{"formula": "cesium rubidium uranium bromide Cs₂RbUBr₈", "sg": "P2/m", "xc": "r2SCAN+rVV10", "valence band effective density of states N_v at 300 K [cm⁻³]": 2.7e+20, "E(VB) − E(VB−1) in the spin channel of the valence-band maximum [eV]": 0.33, "energy distance to the opposite-spin VBM [eV]": 0.01}
{"formula": "calcite-type vanadium(III) borate", "xc": "r2SCAN+U", "valence band effective density of states N_v at 300 K [cm⁻³]": 1e+21, "E(VB) − E(VB−1) in the spin channel of the valence-band maximum [eV]": 0.00, "energy distance to the opposite-spin VBM [eV]": 1.86}
{"formula": "Co₃O₁₆Te₂Ti₃", "sg": "Cm", "xc": "r2SCAN+U", "valence band effective density of states N_v at 300 K [cm⁻³]": 2.6e+20, "E(VB) − E(VB−1) in the spin channel of the valence-band maximum [eV]": 0.15, "energy distance to the opposite-spin VBM [eV]": 0.05}
{"formula": "silver plutonium selenide AgPuSe₂", "sg": "P4̄2₁m", "xc": "r2SCAN+rVV10", "valence band effective density of states N_v at 300 K [cm⁻³]": 8e+19, "E(VB) − E(VB−1) in the spin channel of the valence-band maximum [eV]": 0.00, "energy distance to the opposite-spin VBM [eV]": 0.45}